Simulation summary

formula & space group & functional & result \\
\hline
NaVSe$_{2}$ & R$\bar{3}$m, no. 166 & DFT-r2SCAN & u$_{rms}$ of Na along c at 298 K 0.127 Å; root mean square atomic displacement (Na, ⊥ c, 298 K) 0.135 Å; u$_{rms}$ of V along c at 298 K 0.101 Å; root mean square atomic displacement (V, ⊥ c, 298 K) 0.096 Å; u$_{rms}$ of Se along c at 298 K 0.094 Å; root mean square atomic displacement (Se, ⊥ c, 298 K) 0.092 Å \\
zeta-Ti$_{4}$N$_{3}$ & - & DFT-r2SCAN & u$_{rms}$ of Ti along c at 298 K 0.057 Å; root mean square atomic displacement (Ti, ⊥ c, 298 K) 0.057 Å; u$_{rms}$ of N along c at 298 K 0.060 Å; root mean square atomic displacement (N, ⊥ c, 298 K) 0.059 Å \\
ScPdGa & Pnma, no. 62 & DFT-r2SCAN & rms displacement u$_{rms}$ of Ga along [100] at T = 298 K 0.145 Å; √⟨u_b²⟩ of Ga at 298 K 0.082 Å; u$_{rms}$ of Ga along c at 298 K 0.082 Å \\
NbS$_{3}$-HP & P2$_{1}$/m, no. 11 & r2SCAN+rVV10 & rms displacement u$_{rms}$ of Nb along [100] at T = 298 K 0.077 Å; √⟨u_b²⟩ of Nb at 298 K 0.067 Å; u$_{rms}$ of Nb along c at 298 K 0.078 Å; rms displacement u$_{rms}$ of S along [100] at T = 298 K 0.089 Å; √⟨u_b²⟩ of S at 298 K 0.081 Å; u$_{rms}$ of S along c at 298 K 0.090 Å \\
Pd$_{2}$In$_{3}$ & P$\bar{3}$m1, no. 164 & DFT-r2SCAN & u$_{rms}$ of Pd along c at 298 K 0.085 Å; root mean square atomic displacement (Pd, ⊥ c, 298 K) 0.094 Å; u$_{rms}$ of In along c at 298 K 0.092 Å; root mean square atomic displacement (In, ⊥ c, 298 K) 0.095 Å \\
BaIn$_{2}$Te$_{2}$Se$_{2}$ & Cccm, no. 66 & r2SCAN+rVV10 & rms displacement u$_{rms}$ of Te along [100] at T = 298 K 0.124 Å; √⟨u_b²⟩ of Te at 298 K 0.144 Å; u$_{rms}$ of Te along c at 298 K 0.113 Å; rms displacement u$_{rms}$ of Se along [100] at T = 298 K 0.124 Å; √⟨u_b²⟩ of Se at 298 K 0.122 Å; u$_{rms}$ of Se along c at 298 K 0.129 Å \\
Tb$_{2}$S$_{3}$ & Pnma, no. 62 & DFT-r2SCAN & rms displacement u$_{rms}$ of Tb along [100] at T = 298 K 0.085 Å; √⟨u_b²⟩ of Tb at 298 K 0.072 Å; u$_{rms}$ of Tb along c at 298 K 0.084 Å; rms displacement u$_{rms}$ of S along [100] at T = 298 K 0.084 Å; √⟨u_b²⟩ of S at 298 K 0.081 Å; u$_{rms}$ of S along c at 298 K 0.083 Å \\
CaGa2Te4 & Cccm & r2SCAN+rVV10 & rms displacement u$_{rms}$ of Ca along [100] at T = 298 K 0.160 Å; √⟨u_b²⟩ of Ca at 298 K 0.138 Å; u$_{rms}$ of Ca along c at 298 K 0.130 Å; rms displacement u$_{rms}$ of Ga along [100] at T = 298 K 0.096 Å; √⟨u_b²⟩ of Ga at 298 K 0.121 Å; u$_{rms}$ of Ga along c at 298 K 0.122 Å \\